Pd4PtBi (space group #12); r²SCAN; plasma frequency 3.76 eV; rms Fermi velocity 4.14 ×10⁵ m/s; resistivity times mean free path 15.5 ×10⁻¹⁶ Ω m²; lowest plasma frequency 3.32 eV; highest plasma frequency 4.00 eV; resistivity times mean free path along best axis 13.5 ×10⁻¹⁶ Ω m²
Ca5AuZn4 (space group #123); r²SCAN; plasma frequency 5.65 eV; rms Fermi velocity 6.82 ×10⁵ m/s; resistivity times mean free path 11.5 ×10⁻¹⁶ Ω m²; lowest plasma frequency 5.38 eV; highest plasma frequency 5.78 eV; resistivity times mean free path along best axis 10.8 ×10⁻¹⁶ Ω m²
Sc4InSnN (space group Cmcm); r²SCAN; plasma frequency 0.79 eV; rms Fermi velocity 2.38 ×10⁵ m/s; resistivity times mean free path 203 ×10⁻¹⁶ Ω m²; lowest plasma frequency 0.69 eV; highest plasma frequency 0.93 eV; resistivity times mean free path along best axis 162 ×10⁻¹⁶ Ω m²
Sr5Cd3 (space group #140); r²SCAN; plasma frequency 1.65 eV; rms Fermi velocity 2.35 ×10⁵ m/s; resistivity times mean free path 46.0 ×10⁻¹⁶ Ω m²; lowest plasma frequency 1.37 eV; highest plasma frequency 1.77 eV; resistivity times mean free path along best axis 40.8 ×10⁻¹⁶ Ω m²
Ba2AsTe5 (space group #8); r2SCAN+rVV10; plasma frequency 3.46 eV; rms Fermi velocity 7.69 ×10⁵ m/s; resistivity times mean free path 35.3 ×10⁻¹⁶ Ω m²; lowest plasma frequency 1.10 eV; highest plasma frequency 5.23 eV; resistivity times mean free path along best axis 18.1 ×10⁻¹⁶ Ω m²
Y2Pd3 (space group #64); r²SCAN; plasma frequency 3.08 eV; rms Fermi velocity 3.92 ×10⁵ m/s; resistivity times mean free path 22.3 ×10⁻¹⁶ Ω m²; lowest plasma frequency 2.90 eV; highest plasma frequency 3.26 eV; resistivity times mean free path along best axis 20.8 ×10⁻¹⁶ Ω m²
Sr2Fe2Si2C (space group #12); r²SCAN; plasma frequency 2.57 eV; rms Fermi velocity 2.98 ×10⁵ m/s; resistivity times mean free path 24.3 ×10⁻¹⁶ Ω m²; lowest plasma frequency 1.47 eV; highest plasma frequency 3.42 eV; resistivity times mean free path along best axis 14.5 ×10⁻¹⁶ Ω m²
Mg6NiAg5 (space group #71); r²SCAN; plasma frequency 6.97 eV; rms Fermi velocity 10.1 ×10⁵ m/s; resistivity times mean free path 10.7 ×10⁻¹⁶ Ω m²; lowest plasma frequency 6.74 eV; highest plasma frequency 7.19 eV; resistivity times mean free path along best axis 10.2 ×10⁻¹⁶ Ω m²
ScHfNi2Sn2 (space group #156); r²SCAN; plasma frequency 2.54 eV; rms Fermi velocity 2.65 ×10⁵ m/s; resistivity times mean free path 22.4 ×10⁻¹⁶ Ω m²; lowest plasma frequency 2.32 eV; highest plasma frequency 2.64 eV; resistivity times mean free path along best axis 20.9 ×10⁻¹⁶ Ω m²
Ti4Fe7Ge6 (space group #229); r²SCAN; plasma frequency 1.81 eV; rms Fermi velocity 1.76 ×10⁵ m/s; resistivity times mean free path 29.1 ×10⁻¹⁶ Ω m²; spin polarisation of current 24 %
Zr4GeC3 (space group #194); r²SCAN; plasma frequency 4.31 eV; rms Fermi velocity 6.58 ×10⁵ m/s; resistivity times mean free path 18.4 ×10⁻¹⁶ Ω m²; lowest plasma frequency 4.14 eV; highest plasma frequency 4.39 eV; resistivity times mean free path along best axis 17.4 ×10⁻¹⁶ Ω m²
LaAu7Zn5 (space group Imm2); r²SCAN; plasma frequency 4.68 eV; rms Fermi velocity 6.53 ×10⁵ m/s; resistivity times mean free path 15.7 ×10⁻¹⁶ Ω m²; lowest plasma frequency 4.27 eV; highest plasma frequency 5.17 eV; resistivity times mean free path along best axis 13.7 ×10⁻¹⁶ Ω m²
Ba2ZnGa3Sn4 (space group #115); r²SCAN; plasma frequency 4.80 eV; rms Fermi velocity 9.50 ×10⁵ m/s; resistivity times mean free path 23.0 ×10⁻¹⁶ Ω m²; lowest plasma frequency 1.29 eV; highest plasma frequency 5.80 eV; resistivity times mean free path along best axis 16.2 ×10⁻¹⁶ Ω m²
Ta2WBe2 (space group P4/mbm); r²SCAN; plasma frequency 4.60 eV; rms Fermi velocity 5.24 ×10⁵ m/s; resistivity times mean free path 12.4 ×10⁻¹⁶ Ω m²; lowest plasma frequency 3.97 eV; highest plasma frequency 5.64 eV; resistivity times mean free path along best axis 8.46 ×10⁻¹⁶ Ω m²
NbPtSi (space group #62); r²SCAN; plasma frequency 2.85 eV; rms Fermi velocity 3.10 ×10⁵ m/s; resistivity times mean free path 20.3 ×10⁻¹⁶ Ω m²; lowest plasma frequency 2.54 eV; highest plasma frequency 3.04 eV; resistivity times mean free path along best axis 17.7 ×10⁻¹⁶ Ω m²
PdCu2AgAu (space group C2/m); r²SCAN; plasma frequency 6.64 eV; rms Fermi velocity 9.30 ×10⁵ m/s; resistivity times mean free path 10.7 ×10⁻¹⁶ Ω m²; lowest plasma frequency 6.12 eV; highest plasma frequency 7.06 eV; resistivity times mean free path along best axis 9.63 ×10⁻¹⁶ Ω m²
BaPt4B (space group #62); r²SCAN; plasma frequency 2.64 eV; rms Fermi velocity 4.31 ×10⁵ m/s; resistivity times mean free path 33.1 ×10⁻¹⁶ Ω m²; lowest plasma frequency 1.82 eV; highest plasma frequency 3.46 eV; resistivity times mean free path along best axis 20.6 ×10⁻¹⁶ Ω m²
Ag9Au2Zn (space group #123); r²SCAN; plasma frequency 7.59 eV; rms Fermi velocity 12.1 ×10⁵ m/s; resistivity times mean free path 10.7 ×10⁻¹⁶ Ω m²; lowest plasma frequency 7.55 eV; highest plasma frequency 7.61 eV; resistivity times mean free path along best axis 10.5 ×10⁻¹⁶ Ω m²
Sc2TiNbN4 (space group P2/m); r²SCAN; plasma frequency 5.55 eV; rms Fermi velocity 5.94 ×10⁵ m/s; resistivity times mean free path 10.1 ×10⁻¹⁶ Ω m²; lowest plasma frequency 4.80 eV; highest plasma frequency 5.90 eV; resistivity times mean free path along best axis 9.09 ×10⁻¹⁶ Ω m²
Fe7Ni (space group #229); r²SCAN; plasma frequency 5.95 eV; rms Fermi velocity 7.37 ×10⁵ m/s; resistivity times mean free path 12.2 ×10⁻¹⁶ Ω m²; spin polarisation of current 75 %
Ag6ZnIn (space group #123); r²SCAN; plasma frequency 7.79 eV; rms Fermi velocity 12.0 ×10⁵ m/s; resistivity times mean free path 10.2 ×10⁻¹⁶ Ω m²; lowest plasma frequency 7.62 eV; highest plasma frequency 8.11 eV; resistivity times mean free path along best axis 9.57 ×10⁻¹⁶ Ω m²
Nb5Pd4Au (space group #123); r²SCAN; plasma frequency 5.82 eV; rms Fermi velocity 5.59 ×10⁵ m/s; resistivity times mean free path 8.81 ×10⁻¹⁶ Ω m²; lowest plasma frequency 4.95 eV; highest plasma frequency 6.21 eV; resistivity times mean free path along best axis 7.64 ×10⁻¹⁶ Ω m²
Ba2CoPdN (space group P4/mmm); r²SCAN; plasma frequency 1.78 eV; rms Fermi velocity 2.88 ×10⁵ m/s; resistivity times mean free path 54.9 ×10⁻¹⁶ Ω m²; lowest plasma frequency 1.52 eV; highest plasma frequency 2.21 eV; resistivity times mean free path along best axis 28.9 ×10⁻¹⁶ Ω m²
Sr2Pd4CuP3 (space group P-4m2); r²SCAN; plasma frequency 4.16 eV; rms Fermi velocity 4.95 ×10⁵ m/s; resistivity times mean free path 14.8 ×10⁻¹⁶ Ω m²; lowest plasma frequency 3.38 eV; highest plasma frequency 4.50 eV; resistivity times mean free path along best axis 12.5 ×10⁻¹⁶ Ω m²
Ba3Rh2Zn4 (space group #12); r²SCAN; plasma frequency 2.66 eV; rms Fermi velocity 3.62 ×10⁵ m/s; resistivity times mean free path 27.0 ×10⁻¹⁶ Ω m²; lowest plasma frequency 2.27 eV; highest plasma frequency 2.89 eV; resistivity times mean free path along best axis 23.8 ×10⁻¹⁶ Ω m²
YCo3Sn2 (space group #191); r²SCAN; plasma frequency 2.69 eV; rms Fermi velocity 3.00 ×10⁵ m/s; resistivity times mean free path 21.4 ×10⁻¹⁶ Ω m²; lowest plasma frequency 2.34 eV; highest plasma frequency 3.29 eV; resistivity times mean free path along best axis 15.0 ×10⁻¹⁶ Ω m²
SrIn6Sn2 (space group P-3m1); r²SCAN; plasma frequency 5.66 eV; rms Fermi velocity 9.91 ×10⁵ m/s; resistivity times mean free path 16.8 ×10⁻¹⁶ Ω m²; lowest plasma frequency 2.99 eV; highest plasma frequency 6.60 eV; resistivity times mean free path along best axis 12.8 ×10⁻¹⁶ Ω m²
TiIr (space group #38); r²SCAN; plasma frequency 3.85 eV; rms Fermi velocity 3.12 ×10⁵ m/s; resistivity times mean free path 11.5 ×10⁻¹⁶ Ω m²; lowest plasma frequency 3.26 eV; highest plasma frequency 4.23 eV; resistivity times mean free path along best axis 10.1 ×10⁻¹⁶ Ω m²
SrRh6As4 (space group #187); r²SCAN; plasma frequency 3.07 eV; rms Fermi velocity 3.52 ×10⁵ m/s; resistivity times mean free path 19.1 ×10⁻¹⁶ Ω m²; lowest plasma frequency 3.05 eV; highest plasma frequency 3.08 eV; resistivity times mean free path along best axis 19.0 ×10⁻¹⁶ Ω m²
Ca3Ir2Si4 (space group #12); r²SCAN; plasma frequency 3.12 eV; rms Fermi velocity 4.04 ×10⁵ m/s; resistivity times mean free path 21.7 ×10⁻¹⁶ Ω m²; lowest plasma frequency 2.17 eV; highest plasma frequency 3.78 eV; resistivity times mean free path along best axis 15.5 ×10⁻¹⁶ Ω m²
FeZn4 (space group #87); r²SCAN; plasma frequency 4.28 eV; rms Fermi velocity 4.96 ×10⁵ m/s; resistivity times mean free path 14.5 ×10⁻¹⁶ Ω m²; lowest plasma frequency 4.01 eV; highest plasma frequency 4.77 eV; resistivity times mean free path along best axis 11.8 ×10⁻¹⁶ Ω m²
CuGe2SiAs4 (space group #42); r²SCAN; plasma frequency 3.52 eV; rms Fermi velocity 6.67 ×10⁵ m/s; resistivity times mean free path 28.4 ×10⁻¹⁶ Ω m²; lowest plasma frequency 2.06 eV; highest plasma frequency 5.20 eV; resistivity times mean free path along best axis 14.2 ×10⁻¹⁶ Ω m²